{"formula": "WMnBiO6", "sg": "No. 9", "xc": "r2SCAN+U", "magnetization [T]": 0.40}
{"formula": "NiDyGe2", "sg": "No. 71", "xc": "DFT-r2SCAN", "DOS at E_F [per eV per atom]": 0.36}
{"formula": "Ni2LuLa2", "sg": "No. 65", "xc": "DFT-HSE06", "lowest Γ-point phonon frequency excluding acoustic modes (imaginary reported as negative) [1/cm]": 74.93}
{"formula": "BiLaO2Te", "sg": "No. 107", "case": "n-type carriers", "xc": "r2SCAN with spin–orbit coupling", "remark": "The undoped crystal's own electrons and holes change the coefficient by 10 μV/K or more up to 10¹⁹ per cm³ at 900 K, and the second set's often at heavier doping and lower temperature too. Those values hang on the gap, and on giving electrons and holes the same relaxation time. r2SCAN usually makes a gap too narrow. HSE06 gives these bands a gap of 1.01 eV", "highest power factor normalised by the relaxation time at room temperature [×10¹⁰ W/(m K² s)]": 10, "highest power factor normalised by the relaxation time at 600 K [×10¹⁰ W/(m K² s)]": 24, "highest power factor normalised by the relaxation time at 900 K [×10¹⁰ W/(m K² s)]": 35}
{"formula": "barium cobaltite (BaCoO3)", "sg": "No. 166", "case": "neutral V_Co (site 2 of 2), 30-site supercell", "xc": "DFT-r2SCAN", "average outward relaxation of the first-neighbor shell around the defect [Å]": 0.192, "maximum displacement of a host atom from its unrelaxed position [Å]": 0.241}
{"formula": "Mg2Al2Se5", "sg": "P-3m1", "case": "at 1 GPa", "xc": "r2SCAN+D3(BJ)", "average volume per atom [Å^3/atom]": 22.4}
{"formula": "manganese orthogermanate (Mn2GeO4)", "sg": "No. 62", "case": "(110) surface, top layer 2 O, then GeO, from the bulk band edges", "xc": "DFT-HSE06", "E_vac − E_CBM [eV]": 3.50}
{"formula": "ordered Ta0.2Nb0.8Ru", "sg": "No. 10", "xc": "PET-OMat-S (machine-learned potential)", "ΔH_f [eV atom⁻¹]": -0.24}